Simulation summary

[r²SCAN] PdPtAgZn in P4mm, no. 99, (101) facet, Ag termination above Pt: work function = 4.6 eV
[r²SCAN] HoH2 in Fm-3m, (100) surface, ending in Ho over 2 H: work function = 3.9 eV